Simulation summary

hybrid DFT (HSE06) gives LiLuPdSi in F$\bar{4}$3m, #216 a calculated smallest direct gap of 1.20 eV and a calculated band gap in the presence of spin-orbit coupling of 0.67 eV.

DFT (r2SCAN) predicts that NaP$_{2}$S$_{6}$Sc in Fdd2, #43 has a static dielectric constant κ of 7.1.

r2SCAN+rVV10 gives K$_{6}$P$_{4}$W in P6$_{3}$mc, #186 an energy above the hull (EAH) of 0.0 meV per atom, an energy of cohesion of 3.11 eV/atom, a ρ of 2.64 g/cm³ and a formation energy per atom including spin-orbit coupling of -0.549 eV/atom.

DFT (r2SCAN) gives AlCu$_{4}$S$_{4}$ in I$\bar{4}$2m, #121 a DOS at E$_{F}$ of 0.39 per eV per atom.

DFT (r2SCAN) gives AcOBr (actinium oxybromide) in P4/nmm, #129 (T/K = 600) a median group velocity v$_{g}$ of the heat carriers in the direction of maximum thermal conductivity of 1.6 km/s and a median phonon scattering time for heat-carrying modes in the direction of best heat conduction of 4.9 ps.

DFT (r2SCAN) predicts that AgGa4Al5 in C2/m has a calculated band gap of 0.00 eV.

DFT (r2SCAN) gives Mo$_{2}$C (dimolybdenum carbide) in P$\bar{3}$1m, #162 a cell volume per atom of 12.4 Å3/atom.

DFT (r2SCAN) gives BrCl$_{2}$NbO in C2/m, #12 (pressurized to 2 GPa) a calculated band gap of 2.44 eV.

r2SCAN+rVV10 predicts that Br$_{6}$Ca$_{3}$Cl$_{2}$Pb in C2/m, #12 has a calculated band gap of 4.08 eV.

hybrid DFT (HSE06) gives Fe$_{8}$O$_{9}$ in P$\bar{1}$, #2 a calculated band gap of 1.83 eV.

DFT (r2SCAN) gives B$_{16}$CaDy$_{3}$Mn$_{4}$ in Pm, #6 a ρ of 6.60 g/cm³, a decomposition energy (negative if stable) of 3 meV per atom and a total density of states (TDOS) at E$_{F}$ of 0.25 per eV per atom.

r2SCAN+U predicts that CuSeO$_{4}$ (copper selenate) in P$\bar{1}$, #2 has a Néel transition temperature of 8.1 K, a T$_{MF}$ of 17 K and a T$_{CW}$ of -4.9 K. In the lab, CuSeO4 (Pnma) shows a Néel temperature of 34 K.

DFT (r2SCAN) predicts that TiMnPt6 in P4/mmm has a PDOS(E$_{F}$) of titanium 3d orbitals per eV per atom of Ti of 0.31, a PDOS(E$_{F}$) of manganese 3d orbitals per eV per atom of Mn of 0.19 and a PDOS(E$_{F}$) of platinum 5d orbitals per eV per atom of Pt of 0.72.

r2SCAN + SOC predicts that holes in GaH$_{2}$P$_{3}$O$_{10}$·2H$_{2}$O in P2/c, #13 (remark: The holes are so heavy that they may hop rather than move in bands, which the calculation assumes) has a Seebeck coefficient α for a doping density of 1e+18/cm³ at 300 K of 706 μV/K, a Seebeck coefficient α for a doping density of 1e+19/cm³ at 300 K of 507 μV/K, a Seebeck coefficient α for a doping density of 1e+20/cm³ at 300 K of 308 μV/K and a Seebeck coefficient α for a doping density of 1e+21/cm³ at 300 K of 109 μV/K.

DFT (r2SCAN) predicts that Ag2ZnO2 in P43212 has a calculated smallest direct gap of 0.53 eV.

PET-MAD-S 1.6 (machine-learned potential) predicts that F$_{6}$HgLiRb in P312, #149 has a lowest optical-branch frequency at the BZ center (negative for an imaginary mode) of 64.93 cm^-1.

r2SCAN+U and HSE06 predicts that LaCrTeO<sub>6</sub> in No. 163 has a max. polar LO freq. of 736 cm^-1.

DFT (r2SCAN) predicts that Sr-site Ca in Mg$_{5}$Sr in P6/mmm, #191 (1 out of 12) has a lattice parameter along the a axis of 6.193 Å, a lattice parameter c of 5.017 Å, an average nearest-neighbor distance at the 18-coordinate dopant site of 3.823 Å and a relative change in mean atomic volume of -0.391 %.

DFT (r2SCAN) predicts that OsTb$_{3}$ in Pnma, #62 has a reflectance at 450 nm of 54 %, a reflectance at 550 nm of 53 %, a reflectance at 633 nm of 52 % and a reflectance at 650 nm of 52 %.

DFT (r2SCAN) gives PdIn6Ga2O8 in Fm-3m an electron effective mass for density of states calculations of 0.18 m0, an effective DOS N$_{c}$ (T = 300 K) of 2e+18 cm⁻³, an E$_{CB2}$ − E$_{CB1}$ of 2.56 eV, a hole effective mass m$_{p}$* of 5.2 m0, a density-of-states mass m$_{d}$* for holes of 29 m0 and an effective density of states in the valence band at 300 K of 3.8e+21 cm⁻³.

DFT-PBEsol predicts that AgCu$_{3}$ in C2/m, #12 (under biaxial strain of +2.4% in the (001) plane) has a density of states within about 0.2 eV of the Fermi energy of 0.311 states/eV per atom, a mean magnitude of the group velocity on the Fermi surface of 9.819 10⁵ m/s, a total energy per atom referenced to zero strain of 4.806 meV per atom and an avg. in-plane stress (+ = tension) of 2.246 GPa.

DFT-PBEsol gives a neutral Si-site vacancy in Ge$_{11}$Si in R3, #146 (48-atom supercell, Si-rich conditions) (remark: doubtful) a formation energy E$_{f}$ of 2.05 eV.

DFT (r2SCAN) gives Li$_{2}$MoO$_{4}$ (lithium molybdate) in I$\bar{4}$2d, #122 a calculated band gap of 4.58 eV.

hybrid DFT (HSE06) gives Br$_{2}$Cu$_{3}$O$_{4}$Sr$_{2}$ in I4/mmm, #139 a largest sphere-integrated Cu moment magnitude of 0.72 Bohr magnetons.

r2SCAN with HSE06 band edges predicts that S vacancy in LaCuS2 in P21/c (site 4e at 0.42 0.12 0.72) (remark: further charges may be stable) has a (0/+2) charge transition level above the VBM of 1.17 eV, a (0/+2) charge transition level below the CBM of 1.03 eV, a (-1/0) charge transition level above the VBM of 1.84 eV, a (-1/0) charge transition level below the CBM of 0.35 eV, a (-2/-1) charge transition level above the VBM of 1.99 eV and a (-2/-1) charge transition level below the CBM of 0.20 eV.

r2SCAN with HSE06 band edges predicts that P-site C in MgSiP$_{2}$ (magnesium silicon phosphide) in Pna2$_{1}$, #33 (on the 4a site, fractional coordinates 0.05, 0.61, 0.36) (remark: further charges may be stable) has a (-1/0) charge transition level above the VBM of 0.35 eV and a (-1/0) charge transition level below the CBM of 2.19 eV.

r2SCAN+rVV10 predicts that Rb<sub>2</sub>LiAlBi<sub>2</sub> in No. 72 has a principal component of the electric field gradient at the bismuth site of -34.4 ×10²¹ V/m², a η$_{Q}$(Bi) of 0.03, a magnitude of e²qQ/h at the Bi site of 351 MHz and a highest NQR transition frequency for Bi of 58.4 MHz.

PET-MAD-S 1.6 (machine-learned potential) gives ordered Zr$_{1.5}$Ti$_{0.5}$CGe in P3m1, #156 an arithmetic mean of the Voigt and Reuss shear moduli of 98.17 GPa, a Young's modulus E in the Hill approximation of 241.5 GPa, a single-crystal elastic constant C11 of 248.7 GPa, a single-crystal elastic constant C12 of 71.25 GPa, a single-crystal elastic constant C13 of 109.2 GPa and a single-crystal elastic constant C33 of 274.9 GPa.

r2SCAN+rVV10 gives salesite basic copper iodate an electron effective mass for density of states calculations of 8.9 m0, an effective DOS N$_{c}$ (T = 300 K) of 6.7e+20 cm⁻³, an E(next same-spin CB) − E(lowest CB) of 0.00 eV, a hole effective mass m$_{p}$* of 9.3 m0, a density-of-states mass m$_{d}$* for holes of 14 m0 and an effective density of states in the valence band at 300 K of 1.3e+21 cm⁻³.

DFT (r2SCAN) gives BiO$_{3}$Rb in Fd$\bar{3}$m, #227 a ρ of 6.59 g/cm³, a decomposition energy (negative if stable) of 32 meV per atom and an energy of cohesion of 3.54 eV/atom.

r2SCAN with HSE06 band edges predicts that Mg on Al's site in CuAu-ordered GaAlAs2 in P-4m2 (in the growth that favours it most) has a formation energy (E$_{F}$ = E$_{g}$/2) of 0.36 eV.

r2SCAN+rVV10 predicts that CsSe$_{4}$Tl$_{2}$V in I$\bar{4}$2m, #121 has a formation energy per atom of -0.85 eV/atom.